Computed values

With SevenNet-l3i5 (machine-learned potential), we obtain for MgSb₂ [Cmce, No. 64] a volume of the conventional unit cell (Z = 12) of 1037 Å³.
With PBEsol, we obtain for Sr₄Ni₂Pt₆Si₃Ge₅ [Fmm2, No. 42] a unit cell volume of 1467 Å³, a number of formula units Z of 4 and a volume per atom of 18.34 Å³.
Calculations on K3As2Br6Cl3 [P-3m1] with r2SCAN+rVV10 yield a cell volume (Z = 1) of 418.6 Å³ and a volume per atom of 29.90 Å³.
With PBEsol, we obtain for MgCdZr₂Zn₂ [Imma, No. 74] a cell volume of 451.7 Å³ and a number of atoms in the cell of 24.
With rVV10, we obtain for GeSnS₃Se [P3m1, No. 156] a unit cell volume of 137.1 Å³ and a number of formula units Z of 1.
Calculations on CaZrO₂I₂ [P4mm, No. 99] with SevenNet-0+D3(BJ) (machine-learned potential) yield a unit cell volume (Z = 1) of 130.0 Å³.
With r2SCAN+rVV10, we obtain for Tl₂UGeTe₄ [P2/m, No. 10] a unit cell volume (8 atoms) of 266.9 Å³ and a volume per atom of 33.36 Å³.
Calculations on NaNbO₂(OH)₂ [Pc, No. 7] with r2SCAN yield a cell volume V (Z = 2) of 165.1 Å³ and a volume per atom of 10.32 Å³.
With r2SCAN+U, we obtain for FeAlF₆ [R-3, No. 148] a unit cell volume (hexagonal axes) of 279.1 Å³ and a number of atoms in the cell of 24.
Calculations on Rb₃ZnH₅ [I4/mcm, No. 140] with r2SCAN yield a unit cell volume (36 atoms) of 712.8 Å³.
Calculations on Ba₆Y₃Cu₆Co₃O₂₂ [P2/m, No. 10] with r2SCAN+U yield a volume of the conventional unit cell (Z = 1) of 525.2 Å³.
Calculations on FeNi₂ZnN [P4/mmm, No. 123] with SevenNet-l3i5 (machine-learned potential) yield a unit-cell volume of 52.73 Å³ and a number of formula units Z of 1.
With r2SCAN, we obtain for WAl₂ [I4/mmm, No. 139] a volume of the unit cell of 90.96 Å³ and a number of formula units Z of 2.
With LDA, we obtain for TiSi [Cmmm, No. 65] a unit cell volume (Z = 2) of 55.14 Å³.
Calculations on W3S4Se2 [P3m1] with rev-vdW-DF2 yield a conventional cell volume (9 atoms) of 174.5 Å³.
Calculations on KAg2SbS3 [P-1] with r2SCAN yield a unit cell volume (Z = 4) of 702.5 Å³.
With PET-OMat-S (machine-learned potential), we obtain for AlIn₃N₄ [P-43m, No. 215] a unit cell volume of 116.3 Å³ and a number of formula units Z of 1.
With PBE, we obtain for Ta₂Ru₂CN₃ [P3m1, No. 156] a cell volume of 92.76 Å³ and a number of atoms in the cell of 8.
Calculations on Cs₂SiS₄ [C2/m, No. 12] with PET-MAD-S 1.6 (machine-learned potential) yield a unit cell volume of 900.5 Å³ and a number of atoms in the cell of 28.
Calculations on Eu₁₁Zn₆Sb₁₂ [C2/m, No. 12] with r2SCAN+rVV10 yield a volume of the conventional unit cell (Z = 2) of 1652 Å³.
With r2SCAN+rVV10, we obtain for N₂S₃Cl [Pbca, No. 61] a unit cell volume of 906.7 Å³ and a number of atoms in the cell of 48.
Calculations on YScIn2 [Cmmm] with r2SCAN yield a unit cell volume of 195.4 Å³ and a number of formula units Z of 2.
With r2SCAN, we obtain for Pt₇Ge [Fm-3m, No. 225] a volume of the unit cell of 488.6 Å³ and a number of formula units Z of 4.
Calculations on Al₇InN₈ [P3m1, No. 156] with PET-OMat-S (machine-learned potential) yield a unit cell volume of 179.6 Å³ and a number of atoms in the cell of 16.
With r2SCAN, we obtain for CaGe₂Bi₂ [P-1, No. 2] a unit cell volume of 2273 Å³ and a number of atoms in the cell of 80.
Calculations on Ni3Ti-type HfPd₃ with PBE yield a conventional cell volume (16 atoms) of 258.2 Å³.
With MACE-MPA-0 (machine-learned potential), we obtain for InAlBi2 [Amm2] a volume of the unit cell of 232.5 Å³, a number of formula units Z of 2 and a volume per atom of 29.06 Å³.
With r2SCAN+U, we obtain for Sr₅V₃O₁₃ [P-6, No. 174] a cell volume (Z = 2) of 654.4 Å³.
With MACE-MPA-0 (machine-learned potential), we obtain for Mn₃Fe [P6₃/mmc, No. 194] a cell volume V (8 atoms) of 85.16 Å³.
With r2SCAN, we obtain for CdZnSnGeO6 [R3] a volume of the conventional unit cell (hexagonal axes) of 339.7 Å³, a number of formula units Z of 3 and a volume per atom of 11.32 Å³.
With r2SCAN, we obtain for Hf₂NiGeSi [C2/m, No. 12] a cell volume V of 316.1 Å³ and a number of atoms in the cell of 20.
With PBEsol, we obtain for La₃YSc₄Sb₄ [I4mm, No. 107] a volume of the conventional unit cell (24 atoms) of 645.8 Å³.